The H interstitial (H$_\text{i}$) in Ba$_3$Si$_4$Te (I4/mcm) was studied in the study of a defect (r2SCAN, against HSE06's band edges), where its defect's formation energy in mid-gap, under the growth that favours it equals 0.78 eV.